DFT results

When orthorhombic Sc2HfAl3 (Imma) is calculated with r2SCAN meta-GGA, the Fermi-level DOS projected onto Sc 3d orbitals (per eV per Sc atom) is 0.97, the Fermi-level DOS projected onto Hf 5d orbitals (per eV per Hf atom) is 0.96 and the Fermi-level DOS projected onto Al 3p orbitals (per eV per Al atom) is 0.25. When titanium incorporated on the hafnium sublattice in tetragonal HfIrAl5 (P4/mmm) (1 in 4) is calculated with r2SCAN meta-GGA, the density of electronic states g(E) within roughly 0.4 eV on either side of the Fermi level is 0.327 states/eV per atom. When rhombohedral Ba2CaMg3F12 (R-3m) is calculated with r2SCAN meta-GGA, the bulk elastic modulus is 69 GPa. We ran r2SCAN+rVV10 on Si2O3NH (R-3m) and found that its density is 1.48 g/cm^3, its formation energy with respect to competing phases is 49 meV atom⁻¹ and its cohesive energy per atom is 5.83 eV/atom.